crystal	space group	method	remark	result
FeSrO6I	P312	DFT-r2SCAN	not the ground state	cell volume V (9 atoms) 125.4 Å³
Y4Rh4PbSi3	I4mm	DFT-PBEsol	-	conventional cell volume (Z = 2) 465.0 Å³
PbTh2O4F2	P-3m1	DFT-r2SCAN	-	unit cell volume (9 atoms) 138.5 Å³; volume per atom 15.39 Å³
La6In2GaGe	F222	DFT-HSE06	-	unit cell volume 1212 Å³; number of atoms in the cell 40
GaInN2	P3m1	RPBE	-	unit cell volume 57.39 Å³; number of atoms in the cell 4
InGe	P-4m2	DFT-r2SCAN	-	unit-cell volume 1934 Å³; number of formula units Z 39; volume per atom 24.80 Å³
Mo3W6Nb2	C2/m	DFT-r2SCAN	-	volume of the unit cell 355.4 Å³; number of formula units Z 2
rhombohedral AlLaO3	-	PET-OMAD-S (machine-learned potential)	-	unit cell volume (hexagonal axes, Z = 6) 329.2 Å³; volume per atom 10.97 Å³
MgGa2Se2S2	C2	DFT (LDA)	-	unit cell volume (14 atoms) 313.3 Å³; volume per atom 22.38 Å³
Sr2CdGe2OS6	P-421m	rVV10	-	cell volume 591.4 Å³; number of atoms in the cell 24
Y10PdCd3	P63/mmc	DFT-r2SCAN	-	unit-cell volume 807.0 Å³; number of formula units Z 2; volume per atom 28.82 Å³
bct Sn	I4/mmm	DFT-PBEsol	-	volume of the conventional unit cell 52.53 Å³; number of atoms in the cell 2